L12 TiPd3 (Pm-3m), +1.2% biaxial strain in the (111) plane; mBEEF (remark: doubtful: the average over energy may be far from the value at the Fermi level itself, and can even change the other way); density of states within about 0.2 eV of the Fermi level: 0.413 states/eV per atom; mean Fermi velocity: 2.473 10⁵ m/s
PbLa2I2 (P-3m1, #164); r2SCAN shifted to the HSE06 gap + SOC; refractive index at 589 nm (across c): 2.38; refractive index at 589 nm (along c): 3.19
LaIrGe (I41md); r2SCAN meta-GGA; quadrupole coupling size (Ge): 42.5 MHz; highest NQR line (Ge): 6.89 MHz
BaV2O6·H2O (P2_12_12_1, #19); r2SCAN+rVV10; isotropic shear modulus: 19.2 GPa; isotropic Young's modulus: 49.1 GPa; isotropic Poisson's ratio: 0.279; elastic constant C11: 60.7 GPa; elastic constant C12: 31.6 GPa; elastic constant C13: 25.7 GPa
Mg2CoWO6 (P2_1/c, #14); r2SCAN+U; electron density of states mass: 4.3 m_e; effective density of conduction states at 300 K: 2.3e+20 per cm³; distance to the next conduction band of its spin: 0.00 eV; hole mass: 14 m_e; hole density of states mass: 19 m_e; effective density of valence states at 300 K: 2.1e+21 per cm³
MgNiCrO(PO4)2 (Pnma, #62); r2SCAN+U; formation energy: -2.35 eV/atom
Cs4PbCd3Cl12 (Im-3m, #229); r2SCAN+rVV10; electron effective mass: 0.79 m_e
ZnCoF4 (C2/c, #15); r2SCAN+U; mean spins with what they induce (Co): 3 μB
Co2(SO4)3 (R-3c, #167); r2SCAN+U; volume: 12.8 Å³/atom
β-In0.25Ga1.75O3/β-AlIn0.5Ga0.5O3 on β-In0.25Ga1.75O3(−201); a dielectric-dependent hybrid + SOC (remark: this method failed a lab check: barrier for holes); hole barrier from the first layer into the second: -0.009 eV
TiMoAs (P-62m, #189); r2SCAN meta-GGA; interband ε2 (0.5 eV): 29; interband ε2 (0.75 eV): 27; interband ε2 (1 eV): 25; interband ε2 (1.25 eV): 27; interband ε2 (1.5 eV): 28; interband ε2 (2 eV): 35
Cs2CuNbTe4 (Fddd, #70), non-spin-polarized; r2SCAN+rVV10; volume: 38.8 Å³/atom
Pb2S5 (C2, #5), temperature: 300, bands: hse06, carriers: holes, doping: 19; strained cells' stresses (r2SCAN+rVV10); longitudinal modulus, as AMSET was given it: 49 GPa
Ba3B6O11(OH)2 (Pc, #7); r2SCAN meta-GGA; electron Frohlich coupling: 4.05; electron polaron binding: 216 meV; electron polaron mass: 2.2 m_e; hole Frohlich coupling: 9.53; mean longitudinal polar phonon: 50 meV
NaAgGa2S4 (I-4), neutral S-on-Ag antisite, 32-atom cell, from the pure elements; HSE06 hybrid DFT (remark: doubtful: it includes the strain energy of another functional's geometry); formation energy: 2.31 eV
La2NiSi3 (Fmmm); r2SCAN meta-GGA; colour CIELAB (L*): 74; colour CIELAB (a*): 2; colour CIELAB (b*): 2; colour CIELAB (C*): 2